{"formula": "Co1 Cu1 Fe1", "sg": "#156", "xc": "r2SCAN", "remark": "another spin order may be lower", "total magnetic moment [μB per formula unit]": 4.36}
{"formula": "Mg3HgTe4", "sg": "P-43m", "xc": "r2SCAN", "total magnetic moment [μB per formula unit]": 0.00}